According to r2SCAN, the lithium iron lead oxide LiFePb₂O₆ in #15 (remark: not the ground state) has a magnetic moment of 0.50 μB/atom.

At the rev-vdW-DF2 level, dry ice (CO₂) shows a magnetic moment of 0.00 μB/atom.

At the r2SCAN+rVV10 level, SnZn₂SiAs₄ in #82 shows a magnetic moment of 0.00 μB/atom.

At the PBEsol level, Nb4Mn4Ni4GaSi3 in P-43m (remark: doubtful) shows a magnetic moment of 0.20 μB/atom.